{"formula": "wurtzite-stannite Cu2CdSiSe4", "xc": "perturbation theory (r2SCAN)", "clamped-ion permittivity ε_∞ used for AMSET transport calculations": 8.1}
{"formula": "Y2NiGa", "sg": "P4/mmm", "xc": "r2SCAN meta-GGA", "plasma energy [eV]": 3.41, "v_F,rms [×10⁵ m/s]": 4.34, "ρ_0 × λ [×10⁻¹⁶ Ω m²]": 19.3, "minimum plasma frequency [eV]": 2.38, "maximum plasma frequency [eV]": 3.83, "ρ_0λ along the best axis [×10⁻¹⁶ Ω m²]": 16.2}
{"formula": "Ca2Rh2Ge", "sg": "C2/c", "xc": "r2SCAN meta-GGA", "maximum ρλ over the transport axes [×10⁻¹⁶ Ω m²]": 44.9}
{"formula": "SrZnO2", "sg": "P3121", "case": "(10-10) surface, 16.3 Å film", "xc": "DFT-LDA", "E_vac − E_VBM [eV]": 4.07}
{"formula": "Sr5SnSe6", "sg": "C2/m", "case": "(010) surface, 6.5 Å film", "xc": "DFT-LDA", "computed E_g [eV]": 0.79}
{"formula": "BaCu2O4", "sg": "I41/a", "xc": "r2SCAN meta-GGA", "remark": "doubtful", "directionally averaged hole effective mass (harmonic mean) [m_e]": 4.404}
{"formula": "Ca5(PO4)3Br", "sg": "P63/m", "xc": "r2SCAN meta-GGA", "elastic stiffness C11 [GPa]": 121, "elastic stiffness C12 [GPa]": 31.5, "elastic stiffness C13 [GPa]": 62.7, "elastic stiffness C33 [GPa]": 177, "elastic stiffness C44 [GPa]": 42.1}
{"formula": "Ta4Nb4Ru", "sg": "I4/mmm", "xc": "r2SCAN meta-GGA", "rigidity modulus [GPa]": 52, "modulus of elasticity in tension [GPa]": 143}
{"formula": "Sc2MgGaC", "sg": "P4/mmm", "xc": "r2SCAN meta-GGA", "remark": "metallic, and in good metals electrons carry most of the heat", "Pugh's ratio B/G": 1.36, "longitudinal sound velocity v_L [km/s]": 7.09, "transverse sound velocity [km/s]": 4.32, "mean sound velocity v_m [km/s]": 4.77, "θ_Debye [K]": 549, "theoretical minimum κ_L [W/m·K]": 1.3}
{"formula": "inverse perovskite Dy3InN", "case": "(111) surface, N termination above Dy3In", "xc": "r2SCAN meta-GGA", "work function φ [eV]": 4.22}
{"formula": "ScSiTe3", "sg": "P-31m", "xc": "HSE06 with spin–orbit coupling", "undoped Seebeck coefficient at 600 K in the density-of-states scattering model [μV K⁻¹]": 547, "undoped Seebeck coefficient at 900 K in the density-of-states scattering model [μV K⁻¹]": 338}
{"formula": "ScTiO", "sg": "P-3m1", "xc": "r2SCAN meta-GGA", "maximum local moment m_max [Bohr magnetons]": 0.28, "μ_0M [T]": 0.00, "absolute DOS spin polarization at E_F [%]": 0.00, "E(lowest non-FM order) − E(FM) [meV per magnetic atom]": -7}
{"formula": "Ba(110) on Al-ended LiAlO2(101) (γ-LiAlO2 structure)", "xc": "r2SCAN+rVV10", "interface spacing [Å]": 1.38}
{"formula": "BaSnVF6", "sg": "P1", "xc": "r2SCAN+U", "rigidity modulus [GPa]": 17.4, "modulus of elasticity in tension [GPa]": 45.8, "Poisson's ratio (μ)": 0.31, "density ρ [g/cm^3]": 5.08, "bulk modulus B [GPa]": 34.1, "universal elastic anisotropy (A_U)": 2.0}
{"formula": "La4AuIn", "sg": "P21/m", "xc": "r2SCAN meta-GGA", "enthalpy of formation [eV/atom]": -0.53}
{"formula": "In4PAsSb2", "sg": "Cm", "xc": "MACE-MPA-0 (machine-learned potential)", "bulk elastic modulus [GPa]": 46}